Simulation summary

| Compound | Space group | Method | Result |
|---|---|---|---|
| Ti12AlSn3 | Pmmm | r2SCAN | energy above the convex hull 24 meV per atom; cohesive energy 4.66 eV/atom; density of states at the Fermi level 0.78 per eV per atom; unenhanced Sommerfeld coefficient γ 29.6 mJ/(mol K²); density 5.54 g/cm3; spin-orbit-corrected formation energy per atom -0.308 eV/atom |
| BaBr$_{3}$ | P2$_{1}$/m, monoclinic | r2SCAN+rVV10 | energy above the convex hull 38 meV per atom; cohesive energy 3.55 eV/atom; density of states at the Fermi level 0.11 per eV per atom; unenhanced Sommerfeld coefficient γ 1.04 mJ/(mol K²); density 4.79 g/cm3 |
| FeCo$_{14}$Ir | Amm2, orthorhombic | r2SCAN | energy above the convex hull 42 meV per atom; cohesive energy 4.86 eV/atom; density of states at the Fermi level 0.66 per eV per atom; unenhanced Sommerfeld coefficient γ 24.6 mJ/(mol K²); density 10.04 g/cm3; spin-orbit-corrected formation energy per atom 0.013 eV/atom |
| BMn4Y | P6/mmm | r2SCAN | energy above the convex hull 79 meV per atom; cohesive energy 4.03 eV/atom; density of states at the Fermi level 0.83 per eV per atom; unenhanced Sommerfeld coefficient γ 11.70 mJ/(mol K²); density 6.05 g/cm3 |
| ordered LaRh$_{2}$Ge$_{1.5}$Si$_{0.5}$ | P$\bar{4}$m2, tetragonal | r2SCAN | energy above the convex hull 38 meV per atom; cohesive energy 5.57 eV/atom; density of states at the Fermi level 0.61 per eV per atom; unenhanced Sommerfeld coefficient γ 7.20 mJ/(mol K²); density 8.46 g/cm3 |
| Y$_{2}$MgZn$_{4}$ | C2/m, monoclinic | r2SCAN | energy above the convex hull 35 meV per atom; cohesive energy 2.63 eV/atom; density of states at the Fermi level 0.50 per eV per atom; unenhanced Sommerfeld coefficient γ 8.26 mJ/(mol K²); density 5.53 g/cm3 |
| La$_{8}$Ru$_{3}$Rh | Cm, monoclinic | r2SCAN | energy above the convex hull 84 meV per atom; cohesive energy 4.96 eV/atom; density of states at the Fermi level 0.74 per eV per atom; unenhanced Sommerfeld coefficient γ 20.9 mJ/(mol K²); density 5.94 g/cm3 |
| Y2Nb3Ge4 | P21/c | r2SCAN | energy above the convex hull 10 meV per atom; cohesive energy 5.59 eV/atom; density of states at the Fermi level 0.47 per eV per atom; unenhanced Sommerfeld coefficient γ 9.99 mJ/(mol K²); density 7.31 g/cm3 |
| La$_{2}$ZrZn | P4mm, tetragonal | r2SCAN | energy above the convex hull 106 meV per atom; cohesive energy 3.83 eV/atom; density of states at the Fermi level 0.90 per eV per atom; unenhanced Sommerfeld coefficient γ 8.44 mJ/(mol K²); density 6.64 g/cm3 |
| ordered PtIn$_{0.5}$Al$_{0.5}$ | Pmmm, orthorhombic | r2SCAN | energy above the convex hull 101 meV per atom; cohesive energy 5.10 eV/atom; density of states at the Fermi level 0.26 per eV per atom; unenhanced Sommerfeld coefficient γ 1.20 mJ/(mol K²); density 13.72 g/cm3; spin-orbit-corrected formation energy per atom -0.731 eV/atom |
| Ti4VRh3 | P4/mmm | r2SCAN | energy above the convex hull 38 meV per atom; cohesive energy 5.61 eV/atom; density of states at the Fermi level 0.89 per eV per atom; unenhanced Sommerfeld coefficient γ 16.80 mJ/(mol K²); density 7.71 g/cm3 |
| Y$_{2}$Rh$_{5}$InGa$_{2}$ | P4/mbm, tetragonal | r2SCAN | energy above the convex hull 0.0 meV per atom; cohesive energy 5.19 eV/atom; density of states at the Fermi level 0.43 per eV per atom; unenhanced Sommerfeld coefficient γ 10.2 mJ/(mol K²); density 9.22 g/cm3 |
| MnCo | Cm, monoclinic | r2SCAN | energy above the convex hull 100 meV per atom; cohesive energy 4.07 eV/atom; density of states at the Fermi level 0.52 per eV per atom; unenhanced Sommerfeld coefficient γ 2.48 mJ/(mol K²); density 7.73 g/cm3 |
| V2Ru3In | P4/mmm | r2SCAN | energy above the convex hull 0.0 meV per atom; cohesive energy 5.41 eV/atom; density of states at the Fermi level 0.76 per eV per atom; unenhanced Sommerfeld coefficient γ 10.80 mJ/(mol K²); density 9.95 g/cm3 |
| Ag$_{6}$TaF$_{12}$ | R$\bar{3}$, rhombohedral | r2SCAN | energy above the convex hull 52 meV per atom; cohesive energy 3.79 eV/atom; density of states at the Fermi level 0.35 per eV per atom; unenhanced Sommerfeld coefficient γ 15.8 mJ/(mol K²); density 5.81 g/cm3; spin-orbit-corrected formation energy per atom -1.908 eV/atom |
| ScPd$_{2}$Si$_{2}$ | I4/mmm, tetragonal | r2SCAN | energy above the convex hull 0.0 meV per atom; cohesive energy 5.16 eV/atom; density of states at the Fermi level 0.51 per eV per atom; unenhanced Sommerfeld coefficient γ 6.00 mJ/(mol K²); density 6.52 g/cm3 |
| HfCuGe | P6$_{3}$/mmc, hexagonal | r2SCAN | energy above the convex hull 71 meV per atom; cohesive energy 5.19 eV/atom; density of states at the Fermi level 0.31 per eV per atom; unenhanced Sommerfeld coefficient γ 2.22 mJ/(mol K²); density 11 g/cm3; spin-orbit-corrected formation energy per atom -0.476 eV/atom |
| YCo$_{2}$Si | Cmcm, orthorhombic | r2SCAN | energy above the convex hull 21 meV per atom; cohesive energy 5.08 eV/atom; density of states at the Fermi level 0.46 per eV per atom; unenhanced Sommerfeld coefficient γ 4.40 mJ/(mol K²); density 6.32 g/cm3 |
| TlCrSnTe4 | Pm | r2SCAN+rVV10 | energy above the convex hull 41 meV per atom; cohesive energy 3.10 eV/atom; density of states at the Fermi level 0.23 per eV per atom; unenhanced Sommerfeld coefficient γ 3.85 mJ/(mol K²); density 6.35 g/cm3; spin-orbit-corrected formation energy per atom -0.281 eV/atom |
| Zr$_{4}$PdAu | Cmmm, orthorhombic | r2SCAN | energy above the convex hull 10 meV per atom; cohesive energy 5.51 eV/atom; density of states at the Fermi level 0.53 per eV per atom; unenhanced Sommerfeld coefficient γ 7.44 mJ/(mol K²); density 8.97 g/cm3; spin-orbit-corrected formation energy per atom -0.477 eV/atom |
| TaNiIrGa | I$\bar{4}$m2, tetragonal | r2SCAN | energy above the convex hull 34 meV per atom; cohesive energy 6.15 eV/atom; density of states at the Fermi level 0.10 per eV per atom; unenhanced Sommerfeld coefficient γ 1.00 mJ/(mol K²); density 14.65 g/cm3; spin-orbit-corrected formation energy per atom -0.506 eV/atom |
| Y$_{2}$NiIn$_{3}$ | Pmm2, orthorhombic | r2SCAN | energy above the convex hull 87 meV per atom; cohesive energy 3.86 eV/atom; density of states at the Fermi level 0.55 per eV per atom; unenhanced Sommerfeld coefficient γ 7.74 mJ/(mol K²); density 6.91 g/cm3 |
| RbAgRu2O8 | C2/m | r2SCAN | energy above the convex hull 25 meV per atom; cohesive energy 4.17 eV/atom; density of states at the Fermi level 0.30 per eV per atom; unenhanced Sommerfeld coefficient γ 8.4 mJ/(mol K²); density 4.20 g/cm3 |
| LaAu2Sn | P63/mmc | r2SCAN | energy above the convex hull 1 meV per atom; cohesive energy 4.29 eV/atom; density of states at the Fermi level 0.51 per eV per atom; unenhanced Sommerfeld coefficient γ 4.80 mJ/(mol K²); density 11.2 g/cm3; spin-orbit-corrected formation energy per atom -0.785 eV/atom |
| YRhGa | Pnma, orthorhombic | r2SCAN | energy above the convex hull 0.0 meV per atom; cohesive energy 5.08 eV/atom; density of states at the Fermi level 0.57 per eV per atom; unenhanced Sommerfeld coefficient γ 3.99 mJ/(mol K²); density 7.69 g/cm3 |
| Zr$_{3}$CN$_{2}$ | C2/c, monoclinic | r2SCAN | energy above the convex hull 0.0 meV per atom; cohesive energy 7.39 eV/atom; density of states at the Fermi level 0.27 per eV per atom; unenhanced Sommerfeld coefficient γ 3.84 mJ/(mol K²); density 7.00 g/cm3 |
| SrYSi$_{3}$ | Cmcm, orthorhombic | r2SCAN | energy above the convex hull 35 meV per atom; cohesive energy 4.57 eV/atom; density of states at the Fermi level 0.47 per eV per atom; unenhanced Sommerfeld coefficient γ 5.50 mJ/(mol K²); density 3.92 g/cm3 |
| YMgO | Cmce, orthorhombic | r2SCAN | energy above the convex hull 66 meV per atom; cohesive energy 5.02 eV/atom; density of states at the Fermi level 0.17 per eV per atom; unenhanced Sommerfeld coefficient γ 1.20 mJ/(mol K²); density 3.41 g/cm3 |
| Zr$_{4}$CoNiAs$_{2}$ | Pm, monoclinic | r2SCAN | energy above the convex hull 7 meV per atom; cohesive energy 5.62 eV/atom; density of states at the Fermi level 0.51 per eV per atom; unenhanced Sommerfeld coefficient γ 9.52 mJ/(mol K²); density 7.42 g/cm3 |
| La2Pd4AuZn3 | P-4m2 | r2SCAN | energy above the convex hull 80 meV per atom; cohesive energy 3.88 eV/atom; density of states at the Fermi level 0.46 per eV per atom; unenhanced Sommerfeld coefficient γ 10.8 mJ/(mol K²); density 9.29 g/cm3; spin-orbit-corrected formation energy per atom -0.671 eV/atom |
| SrPt$_{6}$Al$_{12}$ | R$\bar{3}$m, rhombohedral | r2SCAN | energy above the convex hull 79 meV per atom; cohesive energy 5.04 eV/atom; density of states at the Fermi level 0.12 per eV per atom; unenhanced Sommerfeld coefficient γ 5.1 mJ/(mol K²); density 8.05 g/cm3; spin-orbit-corrected formation energy per atom -0.874 eV/atom |
| PdCuGa2 | P4/mmm | r2SCAN | energy above the convex hull 98 meV per atom; cohesive energy 3.71 eV/atom; density of states at the Fermi level 0.27 per eV per atom; unenhanced Sommerfeld coefficient γ 2.56 mJ/(mol K²); density 9.21 g/cm3 |